formula	space group	method	result
YCu2F8	I422	r2SCAN	distance between the nearest copper and fluorine atoms 1.82 Å; distance between the nearest yttrium and fluorine atoms 2.27 Å
C16H24MgN2O8	P-1, no. 2	r²SCAN+rVV10	distance between the nearest hydrogen and oxygen atoms 1.00 Å; distance between the nearest hydrogen and carbon atoms 1.08 Å; distance between the nearest carbon and oxygen atoms 1.25 Å; distance between the nearest nitrogen and carbon atoms 1.34 Å; first-neighbor distance r(C–C) 1.39 Å; distance between the nearest magnesium and oxygen atoms 2.02 Å
Cs2AgScF6	Fm-3m	r2SCAN	distance between the nearest scandium and fluorine atoms 2.02 Å; distance between the nearest silver and fluorine atoms 2.46 Å; distance between the nearest cesium and fluorine atoms 3.18 Å
CsCuHfTeSe2	P21/m	r²SCAN+rVV10	distance between the nearest copper and selenium atoms 2.48 Å; distance between the nearest hafnium and selenium atoms 2.59 Å; distance between the nearest copper and tellurium atoms 2.60 Å; distance between the nearest cesium and selenium atoms 3.56 Å
CaGa2Se2S2	Cccm, no. 66	r2SCAN	distance between the nearest gallium and sulfur atoms 2.29 Å; distance between the nearest gallium and selenium atoms 2.39 Å; distance between the nearest calcium and selenium atoms 3.07 Å
Sr2MoO5	C2/m, no. 12	r2SCAN	distance between the nearest molybdenum and oxygen atoms 1.76 Å; distance between the nearest strontium and oxygen atoms 2.31 Å
Gd2Ta2O7Cl2	C2/m, no. 12	r2SCAN	distance between the nearest tantalum and oxygen atoms 1.90 Å; distance between the nearest gadolinium and oxygen atoms 2.32 Å; distance between the nearest gadolinium and chlorine atoms 2.84 Å
SnMoF6	C2/m	r²SCAN+U	distance between the nearest molybdenum and fluorine atoms 1.95 Å; distance between the nearest tin and fluorine atoms 2.33 Å